Formula & Space group & Theory & Result \\
\hline
rhombohedral YbCuAl2 intermetallic & R-3m & r2SCAN & conventional cell volume (hexagonal axes, Z = 9) 638.3 Å³; volume per atom 17.73 Å³ \\
tetragonal CuIn3As2Se2 & P-4m2 & PET-OMAD-S (machine-learned potential) & conventional cell volume (8 atoms) 209.1 Å³; volume per atom 26.14 Å³ \\
rhombohedral In2Al5P4As3 & R3m & PBEsol & conventional cell volume (hexagonal axes, Z = 3) 959.2 Å³; volume per atom 22.84 Å³ \\
LaY3 & P-6m2 & SevenNet-l3i5 (machine-learned potential) & conventional cell volume 135.2 Å³; number of atoms in the cell 4 \\
tetragonal Ag3Al5 intermetallic & P4mm & r2SCAN & conventional cell volume 130.3 Å³; number of formula units Z 1 \\
rhombohedral Pt2Sn5 intermetallic & R-3m & LDA & conventional cell volume (hexagonal axes) 483.1 Å³; number of atoms in the cell 21 \\
cubic LaCrF6 (lanthanum chromium fluoride) & Fm-3m & MACE-MPA-0 (machine-learned potential) & conventional cell volume (32 atoms) 631.4 Å³ \\
rhombohedral Mg3MnO4 (magnesium manganese oxide) & R-3m & r2SCAN+U & conventional cell volume (hexagonal axes, 24 atoms) 233.3 Å³ \\
SrSbAsO6 & P312 & SevenNet-l3i5 (machine-learned potential) & conventional cell volume (9 atoms) 126.3 Å³ \\
trigonal Ga3PAs2 & P-3m1 & PBEsol+D3 & conventional cell volume 106.6 Å³; number of atoms in the cell 6 \\
monoclinic Pt8AgAu intermetallic & P2/m & TM & conventional cell volume 153.6 Å³; number of formula units Z 1; volume per atom 15.36 Å³ \\
orthorhombic Pd2SiGe & Pmc21 & MACE-MPA-0 (machine-learned potential) & conventional cell volume 124.2 Å³; number of formula units Z 2; volume per atom 15.52 Å³ \\
monoclinic SnPdTe3S & Cm & BEEF-vdW & conventional cell volume 323.7 Å³; number of formula units Z 2 \\
orthorhombic Tl2TiO3 (thallium titanium oxide) & Cmcm & r2SCAN+rVV10 & conventional cell volume (Z = 4) 399.6 Å³ \\
orthorhombic Rb2TiO3 (rubidium titanium oxide) & Cmce & r2SCAN & conventional cell volume 956.2 Å³; number of formula units Z 8 \\
monoclinic ZrTi2PdSi4 (zirconium titanium palladium silicide) & Pm & PET-OMat-S (machine-learned potential) & conventional cell volume 125.7 Å³; number of formula units Z 1; volume per atom 15.71 Å³ \\